Calculated properties

Crystal & Symmetry & Theory & Result \\
\hline
monoclinic In$_2$Si$_2$O$_7$ (indium pyrosilicate) & P2$_1$/m & PET-OMat-S (machine-learned potential) & unit-cell volume 270.0 Å³; number of atoms in the cell 22 \\
tetragonal LaRu$_2$Al$_2$B & P4/mmm & r²SCAN & cell volume 100.8 Å³; number of formula units Z 1 \\
wurtzite indium monoantimonide & - & PET-MAD-S 1.6+D3(BJ) (machine-learned potential) & unit cell volume 137.6 Å³; number of atoms in the cell 4; volume per atom 34.39 Å³ \\
LaSbO4 & I41/a & HSE06 & unit cell volume (Z = 4) 343.2 Å³ \\